HSE06 hybrid DFT run on Lu2O2(SeO4) [C2/c] finished: theoretical minimum direct band gap = 5.20 eV, mass per unit volume = 8.12 g/cc, energy above the lowest-energy combination of other phases = 58 meV/atom
HSE06 hybrid DFT run on rhombohedral cadmium metastannate finished: theoretical minimum direct band gap = 2.87 eV, bandgap calculated with spin–orbit coupling (SOC) = 2.79 eV [observed: band gap = 3.07 eV (ilmenite)]
r²SCAN0 run on CaBe2O3 [Cmc21] finished: theoretical minimum direct band gap = 7.74 eV, mass per unit volume = 3.29 g/cc, energy above the lowest-energy combination of other phases = 48 meV/atom
HSE06+D3 run on LaBiS3 [P21/m] finished: theoretical minimum direct band gap = 1.88 eV, mass per unit volume = 6.25 g/cc, energy above the lowest-energy combination of other phases = 36 meV/atom